Q: What does r2SCAN meta-GGA give for the (103) surface plane of SrIr2As2 in I4/mmm (terminated by Ir over As)?
A: The scalar surface stress ½ Tr f (positive if tensile) is 0.5 N/m.

Q: What does r2SCAN meta-GGA give for the (11-20) surface plane of CoSc7Cl12 in R-3 (terminated by Cl over Cl)?
A: The scalar surface stress ½ Tr f (positive if tensile) is 0.0 N/m.

Task: estimate the r2SCAN meta-GGA result for the (010) surface plane of ordered ScSe0.2S0.8 in Immm (terminated by Sc5SeS4 over Sc5SeS4).
Answer: scalar surface stress ½ Tr f (positive if tensile) 2.6 N/m

Task: estimate the r2SCAN meta-GGA result for the (010) surface plane of Ti5Ge4 in Pnma (terminated by Ge over Ti).
Answer: scalar surface stress ½ Tr f (positive if tensile) 1.8 N/m

Task: estimate the r2SCAN meta-GGA result for the (123) surface of VIr2Al8 in Immm (ending in VIr2Al8 over VIr2Al8).
Answer: scalar surface stress ½ Tr f (positive if tensile) 2.6 N/m

Q: What does r2SCAN meta-GGA give for the (101) surface plane of TiRu4Al3 in I4/mmm (terminated by a half layer of Al over Ru, Al, Ru and Ti)?
A: The scalar surface stress ½ Tr f (positive if tensile) is 2.2 N/m.

Task: estimate the r2SCAN meta-GGA result for the (112) surface plane of Sr2Zn4Ga3Sn in P-4m2 (terminated by Ga over Zn).
Answer: scalar surface stress ½ Tr f (positive if tensile) 0.6 N/m

Task: estimate the r2SCAN meta-GGA result for the (010) surface of Pd5Te in C2/m (ending in Pd5Te over Pd5Te).
Answer: scalar surface stress ½ Tr f (positive if tensile) 2.0 N/m

Task: estimate the r2SCAN meta-GGA result for the (101) surface of CeIr2Si2 in I4/mmm (ending in Si over Ir).
Answer: scalar surface stress ½ Tr f (positive if tensile) 1.1 N/m

Task: estimate the r2SCAN meta-GGA result for the (100) surface plane of Sc3Hf2Si4 in P41212 (terminated by 2 Si over Sc).
Answer: scalar surface stress ½ Tr f (positive if tensile) 1.6 N/m

Q: What does r2SCAN+rVV10 give for the (010) surface plane of ordered GeTe0.75Se0.25 in P2/c (terminated by Te over Se)?
A: The scalar surface stress ½ Tr f (positive if tensile) is 0.5 N/m.

Task: estimate the r2SCAN meta-GGA result for the (111) surface plane of CsCl-type ScCu (terminated by a half layer of Cu over Sc).
Answer: scalar surface stress ½ Tr f (positive if tensile) 1.8 N/m

Task: estimate the r2SCAN+rVV10 result for the (1-11) surface plane of C3H9AsN6O4 in P-1 (terminated by H over O).
Answer: scalar surface stress ½ Tr f (positive if tensile) 0.0 N/m

Task: estimate the r2SCAN meta-GGA result for the (10-10) surface plane of BaSi2 in P6/mmm (terminated by a half layer of Ba over Si).
Answer: scalar surface stress ½ Tr f (positive if tensile) 1.4 N/m

Q: What does r2SCAN meta-GGA give for the (511) surface plane of La3Ni2O7 in Cmcm (terminated by 5 O over La6Ni4O4)?
A: The scalar surface stress ½ Tr f (positive if tensile) is 0.1 N/m.

Q: What does r2SCAN+U give for the (1-11) surface plane of La2MgMoO6 in P-1 (terminated by 2 O over O)?
A: The scalar surface stress ½ Tr f (positive if tensile) is 0.4 N/m.

Task: estimate the r2SCAN meta-GGA result for the (001) surface plane of HoOs2Si2 in I4/mmm (terminated by a half layer of Ho over Si).
Answer: scalar surface stress ½ Tr f (positive if tensile) -0.6 N/m

Q: What does r2SCAN meta-GGA give for the (20-21) surface plane of MnPdSi in P-62m (terminated by a half layer of Pd over MnSi, pattern: 2 of 2 that end so)?
A: The scalar surface stress ½ Tr f (positive if tensile) is 1.5 N/m.

Q: What does r2SCAN meta-GGA give for the (311) surface plane of Sc2Ir5SiB2 in P4/mbm (terminated by a half layer of Ir over B)?
A: The scalar surface stress ½ Tr f (positive if tensile) is 2.9 N/m.